DFT results

1. WSc3N5 (#166): r2SCAN meta-GGA theoretical minimum direct energy gap 1.28 eV